| crystal | symmetry | method | remark | top optical phonon [cm⁻¹] |
|---|---|---|---|---|
| C4H7BrClNS2 | Cc | PET-MAD-S 1.6 (machine-learned potential) | without LO-TO splitting | 3138 |